First-principles data

compound  space group  theory  remark  net moment [μB/formula unit]
trigonal ArAs2  P-3m1  r2SCAN+D4  -  0.00
tetragonal CsZnP  P4/nmm  DFT (r2SCAN)  -  0.00
cubic La4As3  I-43d  DFT (r2SCAN)  -  0.00
trigonal TiMnCrO6  P312  TASK  not the ground state  5.00
rhombohedral LaB3O6  R3  HSEsol  -  0.00
hexagonal Nb4InC2As  P-6m2  DFT (r2SCAN)  -  0.00
Li2GaTi2IrO8  P212121  r2SCAN+U  -  0.00
hexagonal NbCr6Ru6B8  P6/m  DFT-PBE  -  0.00
tetragonal CdZnPb2As4  I-4  r2SCAN+rVV10  -  0.00
orthorhombic MgIn2TiO6  Pmmn  r2SCAN+U  -  0.00
monoclinic Ba3Ca  P2/m  DFT (r2SCAN)  -  0.00
hexagonal NdFeAgSi3  P-6m2  DFT-PBE  another spin order may be lower  3.41